Computed values

Within HSE06+D3, rhombohedral TiAs2S6 (space group R3, No. 146) (-1.5% isotropic strain within the (0001) plane) is found to have a theoretical band gap of 2.16 eV.
Ag2SbF8 (space group C2/m) was studied in hybrid DFT (HSE06), where its theoretical band gap equals 0.00 eV.
Within r2SCAN+rVV10, monoclinic LaGdCl3 (space group C2/m, No. 12) is found to have a theoretical band gap of 0.42 eV.
Within hybrid DFT (HSE06), monoclinic In3AsTeSe2 (space group Cm, No. 8) is found to have a theoretical band gap of 1.15 eV.
Within mBEEF, orthorhombic AgBi (space group Pmma, No. 51) is found to have a theoretical band gap of 0.00 eV. Experiment gives AgBi (phase not stated) a band gap of 0 eV (a metal, no gap).
Within OFR2, HfZr4Zn5 (space group P4/mmm) (-0.8% uniaxial strain along [100]) is found to have a theoretical band gap of 0.00 eV.
Within DFT (PBEsol), InSnCu2 (space group P-3m1) (P-3m1 order with 75% unlike pairs) is found to have a theoretical band gap of 0.00 eV.
Within r2SCAN+U, triclinic Mg7FeVMo15O56 (space group P1, No. 1) is found to have a theoretical band gap of 2.39 eV.
Within optB88-vdW, tetragonal Cr3WSb8 (space group P422, No. 89) (-2.4% isotropic strain within the (110) plane) is found to have a theoretical band gap of 0.00 eV.
Within DFT (r2SCAN), monoclinic LaTaO4 (lanthanum orthotantalate) (space group P2_1/c, No. 14) is found to have a theoretical band gap of 4.38 eV.
Ni2Mn2Th5N9 (space group Immm) was studied in hybrid DFT (HSE06), where its theoretical band gap equals 0.00 eV.
Within DFT (PBEsol), trigonal MgBr2 (magnesium dibromide) (space group P-3m1, No. 164) is found to have a theoretical band gap of 4.40 eV. When it is measured, the band gap is 8.2 eV.